DFT (r2SCAN) predicts that Cd3Pt3Sc2Zr [Amm2] has a volume of the unit cell of 346.2 Å³ and a number of atoms in the cell of 18.
PBE+D3 gives V2C [Pbcn] a volume of the unit cell of 127.0 Å³ and a number of formula units Z of 4.
DFT (r2SCAN) predicts that PbMn2As [P-3m1] has a volume of the unit cell of 172.2 Å³ and a number of formula units Z of 2.
DFT (r2SCAN) predicts that CuIr [P-6m2] has a volume of the unit cell of 26.36 Å³ and a number of formula units Z of 1.
DFT (PBEsol) gives Li4Mg4As3P [P-43m] a volume of the unit cell of 227.7 Å³, a number of atoms in the cell of 12 and a volume per atom of 18.98 Å³.
DFT (PBE) gives Cu5Si2S7 [C2] a volume of the unit cell of 500.4 Å³ and a number of formula units Z of 2.
r2SCAN+D3(BJ)-ATM gives Ga2Ti2O7 [P21/c] a volume of the unit cell of 272.4 Å³, a number of atoms in the cell of 22 and a volume per atom of 12.38 Å³.
PET-OMat-S (machine-learned potential) predicts that AlAgS2 [Ama2] has a volume of the unit cell of 699.1 Å³ and a number of formula units Z of 8.
r2SCAN+rVV10 gives BiPbAsO5 [P-1] a volume of the unit cell (16 atoms) of 246.0 Å³.
hybrid DFT (HSE06) predicts that Co2LaBGe [I4mm] has a volume of the unit cell (10 atoms) of 150.8 Å³ and a volume per atom of 15.08 Å³.
PBEsol+D3(BJ) gives tetragonal SnO a volume of the unit cell (4 atoms) of 64.79 Å³.
MACE-MPA-0 (machine-learned potential) predicts that Hf4Cu3SnO12 [Im-3] has a volume of the unit cell of 476.0 Å³ and a number of atoms in the cell of 40.
DFT (r2SCAN) predicts that Nb4RuN3H2 [P-6m2] has a volume of the unit cell (10 atoms) of 100.2 Å³.
BEEF-vdW gives BeS [P42/mnm] a volume of the unit cell (8 atoms) of 121.8 Å³.
vdW-DF-cx predicts that PdS2O7 [I4/m] has a volume of the unit cell of 1222 Å³ and a number of atoms in the cell of 80.
r2SCAN+D4 gives tetragonal BiOBr [P4/nmm] a volume of the unit cell of 127.1 Å³ and a number of formula units Z of 2.
DFT (r2SCAN) predicts that Hf5ScN5 [C2/m] has a volume of the unit cell (22 atoms) of 276.1 Å³.
DFT (r2SCAN) predicts that NiPt5 [Pm] (remark: doubtful) has a volume of the unit cell of 89.75 Å³ and a number of formula units Z of 1.
DFT (r2SCAN) predicts that Sr4SiGe3F4 [Pm] has a volume of the unit cell of 248.2 Å³, a number of formula units Z of 1 and a volume per atom of 20.69 Å³.
DFT (PBEsol) predicts that Ba2HfSe4 [I4/mmm] has a volume of the unit cell of 421.4 Å³ and a number of atoms in the cell of 14.
MACE-MPA-0 (machine-learned potential) predicts that SnHfSiGeO8 [Cmm2] has a volume of the unit cell (Z = 2) of 255.1 Å³.
r2SCAN+D3(BJ) predicts that ScGaO3 [Cm] has a volume of the unit cell (Z = 4) of 232.1 Å³ and a volume per atom of 11.60 Å³.
BLYP predicts that Rb2In2Te6O16 [P-1] has a volume of the unit cell (Z = 1) of 509.6 Å³ and a volume per atom of 19.60 Å³.
GAM predicts that PdPt3Si8 [C2/m] has a volume of the unit cell of 369.4 Å³ and a number of atoms in the cell of 24.
PET-OMat-S (machine-learned potential) gives wurtzite InP [P63mc] a volume of the unit cell (4 atoms) of 105.8 Å³.
DFT (r2SCAN) predicts that CsRuP2O8 [P-3c1] has a volume of the unit cell (Z = 2) of 373.0 Å³ and a volume per atom of 15.54 Å³.
DFT (PBEsol) predicts that Bi2AlSr [P4/mmm] has a volume of the unit cell (Z = 1) of 113.6 Å³ and a volume per atom of 28.39 Å³.
DFT (r2SCAN) predicts that AlCuPt2 [Cmmm] has a volume of the unit cell of 110.4 Å³ and a number of formula units Z of 2.
SevenNet-l3i5 (machine-learned potential) gives AlGaCu [Fmmm] (remark: doubtful: it relaxed to a cell whose proportions differ from the given one's by over 8%) a volume of the unit cell (24 atoms) of 367.4 Å³.
MACE-MPA-0 (machine-learned potential) predicts that BiCaO3 [P21/c] has a volume of the unit cell (20 atoms) of 297.0 Å³.
hybrid DFT (HSE06) predicts that AgAt [F-43m] has a volume of the unit cell of 314.5 Å³, a number of atoms in the cell of 8 and a volume per atom of 39.32 Å³.
hybrid DFT (HSE06) predicts that PdPbSe2O6 [C2/c] has a volume of the unit cell (40 atoms) of 657.9 Å³.